At the HSE06+D3 level, NiCl2 (P-3m1, trigonal) shows a total magnetic moment per formula unit of 0.00 μB.
At the PBEsol level, CaCdMnO4 (I4mm) shows a total magnetic moment per formula unit of 0.00 μB.
According to PBEsol+SOC, Mn2CoZn (F-43m, cubic) (remark: not the ground state) has a total magnetic moment per formula unit of 7.01 μB.
At the r2SCAN+rVV10 level, In4GaAs5 (I-4, tetragonal) shows a total magnetic moment per formula unit of 0.00 μB.
According to PBEsol+SOC, BeMnS2 (I-42d) has a total magnetic moment per formula unit of 0.00 μB.
According to r2SCAN+rVV10, NbAsO3 (P21/m, monoclinic) has a total magnetic moment per formula unit of 0.00 μB.
According to r²SCAN, CaAgAs (P-62m, hexagonal) has a total magnetic moment per formula unit of 0.00 μB.
According to LDA, Co4InNi (P-6m2, hexagonal) (remark: another spin order may be lower) has a total magnetic moment per formula unit of 6.81 μB.
At the rev-vdW-DF2 level, filled skutterudite CeOs4P12 shows a total magnetic moment per formula unit of 0.00 μB.
According to r²SCAN, La2Mn2Co15 (R-3m) has a total magnetic moment per formula unit of 31.59 μB.
According to PBEsol, ScSiB (I41md, tetragonal) has a total magnetic moment per formula unit of 0.00 μB.
At the r²SCAN level, ReSbO6 (R-3, rhombohedral) shows a total magnetic moment per formula unit of 0.00 μB.
According to OFR2, CoNi5 (P-6m2) has a total magnetic moment per formula unit of 4.99 μB.
According to r2SCAN+U, Co2V2O7 (P21/c, monoclinic) has a total magnetic moment per formula unit of 0.00 μB.
At the r²SCAN level, V2AlB2 (Cmmm, orthorhombic) shows a total magnetic moment per formula unit of 2.19 μB.
According to rev-vdW-DF2, Ge7Sb2Se10 (R-3m, rhombohedral) has a total magnetic moment per formula unit of 0.00 μB.